Computed values

With r²SCAN, we obtain for YCo2Ge2 [#139] (+3% biaxial strain in the (001) plane, other dimensions held) (remark: without LO-TO splitting) a highest-frequency Γ mode without LO–TO splitting of 272 cm^-1.

With PET-OMat-S (machine-learned potential), we obtain for Mo3N2 [#167] (remark: without LO-TO splitting) a highest-frequency Γ mode without LO–TO splitting of 575 cm^-1.

Calculations on Hf4RuRh3 [#139] with PBEsol (remark: without LO-TO splitting) yield a highest-frequency Γ mode without LO–TO splitting of 172 cm^-1.

Calculations on PbCdF4 [#123] with SevenNet-0 (machine-learned potential) (remark: without LO-TO splitting) yield a highest-frequency Γ mode without LO–TO splitting of 353 cm^-1.

Calculations on W2C3 [#194] with HSE06+D3(BJ) (remark: without LO-TO splitting) yield a highest-frequency Γ mode without LO–TO splitting of 786 cm^-1.

Calculations on Hg4MgSe2Te3 [#160] with MACE-MPA-0 (machine-learned potential) (remark: without LO-TO splitting) yield a highest-frequency Γ mode without LO–TO splitting of 226 cm^-1.

Calculations on Hf2TiRh9 [P-3m1] with HSE06 (remark: without LO-TO splitting) yield a highest-frequency Γ mode without LO–TO splitting of 252 cm^-1.

Calculations on C7H10O5 [#1] (at 1 GPa) with MACE-MPA-0+D3(BJ) (machine-learned potential) (remark: without LO-TO splitting) yield a highest-frequency Γ mode without LO–TO splitting of 3249 cm^-1.

With r2SCAN+rVV10, we obtain for SrIn2P2 [R-3m] (remark: without LO-TO splitting) a highest-frequency Γ mode without LO–TO splitting of 282 cm^-1.

Calculations on TiIr2In [#225] with r²SCAN (remark: without LO-TO splitting) yield a highest-frequency Γ mode without LO–TO splitting of 209 cm^-1.

Calculations on Rh4AuSn3 [#123] with PET-OMat-S (machine-learned potential) (remark: without LO-TO splitting) yield a highest-frequency Γ mode without LO–TO splitting of 200 cm^-1.

Calculations on Ga2CuAgO4 [#187] with MACE-MPA-0 (machine-learned potential) (remark: without LO-TO splitting) yield a highest-frequency Γ mode without LO–TO splitting of 660 cm^-1.